Computed values

Formula; Space group; Theory; Result
Sr3Pt7Zn2; R-3m; DFT (r2SCAN); "electron occupation of the 5d subshell per platinum atom 9.3; mean energy of the filled platinum 5d states measured from the Fermi level -3.11 eV; electron occupation of the 3d subshell per zinc atom 10; mean energy of the filled zinc 3d states measured from the Fermi level -7.42 eV"
Al2 Cu2 Hf2 Ni1 Pd1; P-4m2; DFT (r2SCAN); "electron occupation of the 5d subshell per hafnium atom 3.3; mean energy of the filled hafnium 5d states measured from the Fermi level -2.78 eV; electron occupation of the 3d subshell per nickel atom 8.8; mean energy of the filled nickel 3d states measured from the Fermi level -2.08 eV; electron occupation of the 4d subshell per palladium atom 9.2; mean energy of the filled palladium 4d states measured from the Fermi level -4.03 eV"
Hf2 Sc3; C2/c; DFT (r2SCAN); "electron occupation of the 3d subshell per scandium atom 1.8; mean energy of the filled scandium 3d states measured from the Fermi level -1.01 eV; electron occupation of the 5d subshell per hafnium atom 3.2; mean energy of the filled hafnium 5d states measured from the Fermi level -1.10 eV"
Ni1 O6 Pt1 Sb1; P4₂nm; r2SCAN+U; "electron occupation of the 5p subshell per antimony atom 1.0; mean energy of the filled antimony 5p states measured from the Fermi level -5.57 eV; electron occupation of the 2p subshell per oxygen atom 5.0; mean energy of the filled oxygen 2p states measured from the Fermi level -3.61 eV"
Ba1 La4 O13 Si3; P6₃; DFT (r2SCAN); "electron occupation of the 3p subshell per silicon atom 0.9; centre of gravity of the occupied Si 3p states with respect to the top of the valence band -3.70 eV; electron occupation of the 2p subshell per oxygen atom 5.0; centre of gravity of the occupied O 2p states with respect to the top of the valence band -2.01 eV"
Ba1 La1 Mg1 Nb1 O6; F-43m; DFT (r2SCAN); "electron occupation of the 4d subshell per niobium atom 2.5; centre of gravity of the occupied Nb 4d states with respect to the top of the valence band -3.45 eV; electron occupation of the 2p subshell per oxygen atom 5.1; centre of gravity of the occupied O 2p states with respect to the top of the valence band -1.85 eV"
Bi1 Mg30 Ni1 O32; Pmmm; r2SCAN+U; "electron occupation of the 2p subshell per oxygen atom 5.5; centre of gravity of the occupied O 2p states with respect to the top of the valence band -6.14 eV"
La2Zn2Al; Cmmm; DFT (r2SCAN); "electron occupation of the 5d subshell per lanthanum atom 2.6; mean energy of the filled lanthanum 5d states measured from the Fermi level -1.73 eV; electron occupation of the 4f subshell per lanthanum atom 0.2; mean energy of the filled lanthanum 4f states measured from the Fermi level -1.01 eV; electron occupation of the 3d subshell per zinc atom 9.9; mean energy of the filled zinc 3d states measured from the Fermi level -7.26 eV"
C₁₂H₁₈Cd₃N₁₂O₂S₄; P-1; r2SCAN+rVV10; "electron occupation of the 4d subshell per cadmium atom 10; centre of gravity of the occupied Cd 4d states with respect to the top of the valence band -6.94 eV; electron occupation of the 2p subshell per carbon atom 2.6; centre of gravity of the occupied C 2p states with respect to the top of the valence band -5.98 eV; electron occupation of the 2p subshell per oxygen atom 5.2; centre of gravity of the occupied O 2p states with respect to the top of the valence band -3.42 eV"
Co3 S8 Ta2; Pbam; DFT (r2SCAN); "electron occupation of the 3d subshell per cobalt atom 7.6; mean energy of the filled cobalt 3d states measured from the Fermi level -2.02 eV; electron occupation of the 5d subshell per tantalum atom 3.8; electron occupation of the 3p subshell per sulfur atom 4.4; mean energy of the filled sulfur 3p states measured from the Fermi level -3.47 eV"
Y4Co2Zn3; P2/m; DFT (r2SCAN); "electron occupation of the 4d subshell per yttrium atom 2.5; mean energy of the filled yttrium 4d states measured from the Fermi level -1.79 eV; electron occupation of the 3d subshell per cobalt atom 7.9; mean energy of the filled cobalt 3d states measured from the Fermi level -1.92 eV; electron occupation of the 3d subshell per zinc atom 9.9; mean energy of the filled zinc 3d states measured from the Fermi level -7.12 eV"
Au3 Ga6 Sr2; P-62m; DFT (r2SCAN); "electron occupation of the 5d subshell per gold atom 9.6; mean energy of the filled gold 5d states measured from the Fermi level -5.15 eV; electron occupation of the 4s subshell per gallium atom 1.3; mean energy of the filled gallium 4s states measured from the Fermi level -6.12 eV; electron occupation of the 4p subshell per gallium atom 2.3; mean energy of the filled gallium 4p states measured from the Fermi level -3.14 eV"
Cr1 Nb2 Ru1; Fm-3m; DFT (r2SCAN); "electron occupation of the 4d subshell per niobium atom 4.1; mean energy of the filled niobium 4d states measured from the Fermi level -2.95 eV; electron occupation of the 3d subshell per chromium atom 5.2; mean energy of the filled chromium 3d states measured from the Fermi level -1.69 eV; electron occupation of the 4d subshell per ruthenium atom 7.2; mean energy of the filled ruthenium 4d states measured from the Fermi level -3.55 eV"
Pd12GaBi3; P4/mmm; DFT (r2SCAN); "electron occupation of the 4d subshell per palladium atom 9.3; mean energy of the filled palladium 4d states measured from the Fermi level -2.97 eV; electron occupation of the 4s subshell per gallium atom 1.3; mean energy of the filled gallium 4s states measured from the Fermi level -6.69 eV; electron occupation of the 4p subshell per gallium atom 1.9; mean energy of the filled gallium 4p states measured from the Fermi level -4.14 eV"
Cr1 F8 In2; C2/m; r2SCAN+U; "electron occupation of the 2p subshell per fluorine atom 5.6; centre of gravity of the occupied F 2p states with respect to the top of the valence band -6.19 eV"
Ni3Al15Ge4; Im-3m; DFT (r2SCAN); "electron occupation of the 3d subshell per nickel atom 8.9; mean energy of the filled nickel 3d states measured from the Fermi level -2.73 eV; electron occupation of the 3p subshell per aluminum atom 2.0; mean energy of the filled aluminum 3p states measured from the Fermi level -3.94 eV; electron occupation of the 4s subshell per germanium atom 1.3; mean energy of the filled germanium 4s states measured from the Fermi level -8.29 eV"
Hf2ZrGa4; I4/mmm; DFT (r2SCAN); "electron occupation of the 4p subshell per gallium atom 2.2; mean energy of the filled gallium 4p states measured from the Fermi level -3.15 eV"
Ba1 Mg2 Ni9; R-3m; DFT (r2SCAN); "electron occupation of the 5p subshell per barium atom 5.9; mean energy of the filled barium 5p states measured from the Fermi level -12.68 eV; electron occupation of the 3d subshell per nickel atom 8.9; mean energy of the filled nickel 3d states measured from the Fermi level -1.78 eV"
Co1 Ti5; P6₃/mmc; DFT (r2SCAN); "electron occupation of the 3d subshell per titanium atom 3.0; mean energy of the filled titanium 3d states measured from the Fermi level -1.26 eV; electron occupation of the 3d subshell per cobalt atom 7.9; mean energy of the filled cobalt 3d states measured from the Fermi level -2.24 eV"
CsMo4O4(P3O10)(P2O7)2; P-1; r2SCAN+U; "electron occupation of the 2p subshell per oxygen atom 4.9; centre of gravity of the occupied O 2p states with respect to the top of the valence band -3.99 eV"
Fe1 O24 P6 Ti5; P1; r2SCAN+U; "electron occupation of the 2p subshell per oxygen atom 5.0; centre of gravity of the occupied O 2p states with respect to the top of the valence band -5.37 eV"
Rh1 Sn1 Ti1; P6₃/mmc; DFT (r2SCAN); "electron occupation of the 5p subshell per tin atom 2.9; mean energy of the filled tin 5p states measured from the Fermi level -3.73 eV"
La3 Pt2 Zn9; Immm; DFT (r2SCAN); "electron occupation of the 3d subshell per zinc atom 10; mean energy of the filled zinc 3d states measured from the Fermi level -7.45 eV"
Ag3 Ca4 Mg1; P4/mmm; DFT (r2SCAN); "electron occupation of the 4d subshell per silver atom 9.9; mean energy of the filled silver 4d states measured from the Fermi level -4.89 eV"